Calculated properties

PET-OMAD-S (machine-learned potential) gives MgYCu3Ag (#160) (remark: without LO-TO splitting) a highest zone-center phonon frequency of 258 cm-1.
the Boltzmann equation for a metal (on r2SCAN's electron-phonon coupling, with PBEsol's spin-orbit correction) gives ScIr3B (Pm-3m) a mean free path of electrons at 300 K in r2SCAN, with any correction for spin-orbit coupling of 4.7 nm, a phonon-limited resistivity at 300 K in r2SCAN, with any correction for spin-orbit coupling of 31.44 μΩ cm, a resistivity at 300 K of a square wire 8 nm wide in r2SCAN, with any correction for spin-orbit coupling of 49.9 μΩ cm, a Drude lifetime of the electrons at 300 K in r2SCAN, with any correction for spin-orbit coupling of 9.7 fs, a ratio of the highest to the lowest resistivity by direction in r2SCAN, with any correction for spin-orbit coupling of 1.00 and a phonon-limited resistivity at 300 K along the best direction in r2SCAN, with any correction for spin-orbit coupling of 31.44 μΩ cm.
DFT (r2SCAN) predicts that AgAu4Bi (P6/mmm) has a calculated band gap with spin-orbit coupling of 0.00 eV.
hybrid DFT (HSE06) predicts that Na2MnV2Se6 (#12) has a calculated gap of one spin of 2.01 eV.
DFT (r2SCAN) gives ScGe2TaO8(100) surface (#119) (O-terminated, with O and ScGe2TaO4 beneath) a filled surface states above valence top of 0.51 eV, an empty surface states below conduction bottom of 0.18 eV and a tensile surface stress averaged over directions of 3.4 N/m.
PET-MAD-S 1.6+D3(BJ) (machine-learned potential) gives ordered Ga0.2Al0.8N (#82) an elastic constant C44 of 188.4 GPa, a Poisson's ratio (Hill average) of 0.233, a Vickers hardness (empirical estimate) of 19.43 GPa, a longitudinal speed of sound in a polycrystal of 9.720 km/s, a transverse speed of sound in a polycrystal of 5.739 km/s and an elastic Debye temperature of 863.8 K.
DFT (r2SCAN) predicts that KNi2In9 (P6/mmm) has a field gradient Vzz (K) of -0.15 ×10²¹ V/m², a field gradient's asymmetry (K) of 0.00, a quadrupole coupling size (K) of 0.219 MHz, a highest NQR line (K) of 0.109 MHz, a field gradient Vzz (Ni) of -1.12 ×10²¹ V/m² and a field gradient's asymmetry (Ni) of 0.00.
r2SCAN shifted to the HSE06 gap predicts that AgF3 (#178) has a calculated onset above band gap of 0.24 eV, an onset of direct absorption at 10 per μm of 2.35 eV, a direct absorption at 589 nm of 0.00 per μm and an efficiency of an ideal solar cell 0.5 μm thick by direct absorption of 14.6 %.